{"compound": "GeS2", "space_group": "P3121", "method": "DFT (LDA)", "volume of the conventional unit cell (9 atoms) [Å³]": 195.0}
{"compound": "ZrTe₃", "space_group": "P2₁/m", "method": "r2SCAN+rVV10", "cell volume (8 atoms) [Å³]": 237.3, "volume per atom [Å³]": 29.66}
{"compound": "PtAl₆", "space_group": "C2/m", "method": "DFT-PBEsol", "unit cell volume (Z = 2) [Å³]": 217.1}
{"compound": "Co2Ni4Cu", "space_group": "R-3m", "method": "DFT (r2SCAN)", "unit cell volume (hexagonal axes) [Å³]": 224.7, "number of atoms in the cell": 21}
{"compound": "Cd₆S₃SeTe₂", "space_group": "Cm", "method": "DFT-PBEsol", "volume of the unit cell (24 atoms) [Å³]": 680.3}
{"compound": "TiMo₂", "space_group": "Fd3̄m", "method": "OFR2", "cell volume [Å³]": 398.0, "number of atoms in the cell": 24, "volume per atom [Å³]": 16.58}
{"compound": "Ni₄SeO₃", "space_group": "I4̄2m", "method": "r2SCAN+rVV10", "volume of the conventional unit cell [Å³]": 184.4, "number of formula units Z": 2}
{"compound": "KAlTe2", "space_group": "I-42d", "method": "hybrid DFT (HSE06)", "volume of the conventional unit cell (Z = 4) [Å³]": 588.8}